Computed values

We ran r2SCAN+U+rVV10 on TlTi2Cl6 [C2/m] and found that its electron m* (∥ a) is 3.4 m_0 and its conduction-band effective mass along b is 3.8 m_0.
We ran DFT (r2SCAN) on Ba2SrRe2N6 (barium strontium rhenium nitride) [C2/m] and found that its electron m* (∥ c) is 0.73 m_0, its conduction-band effective mass along b is 1.3 m_0 and its effective electron mass along a* is 15 m_0.
We ran r2SCAN+rVV10 on Cs2BaPb2S4 [C2/m] and found that its conduction-band effective mass along b is 0.21 m_0, its electron effective mass in a direction tilted 8 degrees from the perpendicular to the ab plane is 0.81 m_0 and its effective mass of electrons at an angle of 8° to the crystallographic a axis is 3.2 m_0.
We ran DFT (r2SCAN) on Ba3CaSn2O6 [P-3m1] and found that its ab-plane effective electron mass is 0.50 m_0 and its electron m* (∥ c) is 1.3 m_0.
When pavonite (AgBi3S5) is calculated with DFT (r2SCAN), the conduction-band effective mass along b is 0.15 m_0, the effective electron mass along a* is 0.67 m_0 and the electron m* (∥ c) is 1.5 m_0.
When V3O5F [P-1] is calculated with r2SCAN+U, the electron effective mass at 14° from [111] is 0.79 m_0, the electron effective mass at 2° from [11−1] is 2.4 m_0 and the electron effective mass at 2° from [1−10] is 11 m_0.
When SrSc2Te4 (strontium scandium telluride) [Pnma] is calculated with r2SCAN+rVV10, the conduction-band effective mass along b is 0.28 m_0, the electron m* (∥ c) is 1.0 m_0 and the electron m* (∥ a) is 1.5 m_0.
When SbI2Cl [Imm2] is calculated with r2SCAN+rVV10, the electron m* (∥ c) is 0.15 m_0, the electron m* (∥ a) is 1.6 m_0 and the conduction-band effective mass along b is 12 m_0.
We ran DFT (r2SCAN) on Rb4CdV5O15Cl [P4] and found that its ab-plane effective electron mass is 11 m_0.
When C5H8AgBrN2 [C2/m] is calculated with r2SCAN+rVV10, the effective mass of electrons at an angle of 2° to the crystallographic c axis is 1.3 m_0, the conduction-band effective mass along b is 2.3 m_0 and the me* (2° from a*) is 20 m_0.
We ran DFT (r2SCAN) on LiPb2InO6 (lithium lead indium oxide) [R3] and found that its ab-plane effective electron mass is 0.27 m_0 and its electron m* (∥ c) is 0.28 m_0.
When K2CuBr2Cl2 [Fmmm] is calculated with r2SCAN+rVV10, the conduction-band effective mass along b is 1.5 m_0 and the electron m* (∥ c) is 5.5 m_0.
When CaCo(AsO4)F [C2/c] is calculated with r2SCAN+U, the electron effective mass at 3° from [10−1] is 0.46 m_0, the conduction-band effective mass along b is 0.48 m_0 and the electron effective mass at 7° from [101] is 0.53 m_0.
We ran r2SCAN+U on VF3 (vanadium fluoride) [P2_1/c] and found that its conduction-band effective mass along b is 8.4 m_0 and its effective mass of electrons at an angle of 3° to the crystallographic c axis is 9.3 m_0.
We ran r2SCAN+U on SmCrO3 (samarium chromium oxide) [Pnma] and found that its electron m* (∥ c) is 1.2 m_0, its electron m* (∥ a) is 1.2 m_0 and its conduction-band effective mass along b is 1.2 m_0.
When FrKMnBr4 (francium potassium manganese bromide) [P2_1/m] is calculated with r2SCAN+U+rVV10, the conduction-band effective mass along b is 0.37 m_0, the electron effective mass at 10° from [101] is 0.39 m_0 and the electron effective mass at 18° from [10−1] is 0.44 m_0.
When Ba2PaO3N [Immm] is calculated with DFT (r2SCAN), the electron m* (∥ a) is 0.51 m_0, the conduction-band effective mass along b is 0.58 m_0 and the electron m* (∥ c) is 0.72 m_0.
We ran r2SCAN+U on In2CrF6 (indium chromium fluoride) [P-1] and found that its electron effective mass at 9° from [111] is 0.63 m_0, its electron effective mass at 8° from [10−1] is 1.6 m_0 and its electron effective mass at 20° from the normal to the ac plane is 4.7 m_0.
When Tl2ErYSe4 (thallium erbium yttrium selenide) [P2/m] is calculated with r2SCAN+rVV10, the conduction-band effective mass along b is 0.80 m_0, the effective mass of electrons at an angle of 11° to the crystallographic a axis is 0.82 m_0 and the electron effective mass in a direction tilted 11 degrees from the perpendicular to the ab plane is 1.3 m_0.
We ran r2SCAN+rVV10 on C16H28Cl6MnN4 [P-1] and found that its electron effective mass at 10° from [110] is 1.5 m_0, its effective mass of electrons at an angle of 19° to the crystallographic a axis is 7.2 m_0 and its effective mass of electrons along the ab-plane normal is 43 m_0.
We ran DFT (r2SCAN) on Cs3Al2F9 (cesium aluminum fluoride) [P6_3/mmc] and found that its ab-plane effective electron mass is 0.51 m_0 and its electron m* (∥ c) is 0.45 m_0.
We ran DFT (r2SCAN) on LiSrB9O15 [R3c] and found that its ab-plane effective electron mass is 0.63 m_0 and its electron m* (∥ c) is 0.64 m_0.
We ran DFT (r2SCAN) on RbGdMo2O8 (rubidium gadolinium molybdenum oxide) [P-3m1] and found that its ab-plane effective electron mass is 1.1 m_0 and its electron m* (∥ c) is 6.5 m_0.
We ran r2SCAN+U on Eu2NbVO6 (europium niobium vanadium oxide) [P2_1/c] and found that its effective mass of electrons at an angle of 12° to the crystallographic a axis is 9.5 m_0, its electron effective mass in a direction tilted 12 degrees from the perpendicular to the ab plane is 11 m_0 and its conduction-band effective mass along b is 14 m_0.
When MgSn(SO4)2 [C2/m] is calculated with DFT (r2SCAN), the conduction-band effective mass along b is 1.1 m_0, the effective mass of electrons at an angle of 11° to the crystallographic c axis is 1.5 m_0 and the me* (11° from a*) is 2.4 m_0.
We ran r2SCAN+rVV10 on C8H10BLiO10 [P-1] and found that its electron effective mass at 15° from [110] is 28 m_0.
When GdFeO3-type BiRhO3 is calculated with DFT (r2SCAN), the electron m* (∥ a) is 1.4 m_0, the electron m* (∥ c) is 1.9 m_0 and the conduction-band effective mass along b is 4.0 m_0.
When ErSb2O4Cl [P4/mmm] is calculated with DFT (r2SCAN), the ab-plane effective electron mass is 0.27 m_0 and the electron m* (∥ c) is 0.36 m_0.
When EuYF5 [C2/c] is calculated with DFT (r2SCAN), the conduction-band effective mass along b is 0.82 m_0, the me* (8° from a*) is 0.87 m_0 and the effective mass of electrons at an angle of 8° to the crystallographic c axis is 1.3 m_0.
We ran r2SCAN+rVV10 on KPaSe2S [P4/mmm] and found that its ab-plane effective electron mass is 5.8 m_0 and its electron m* (∥ c) is 3.4 m_0.
We ran r2SCAN+U on FePaGe2O8 [I-4m2] and found that its ab-plane effective electron mass is 31 m_0 and its electron m* (∥ c) is 18 m_0.
When Cs3SnF7 (cesium tin fluoride) [P4/mbm] is calculated with DFT (r2SCAN), the ab-plane effective electron mass is 0.68 m_0 and the electron m* (∥ c) is 0.69 m_0.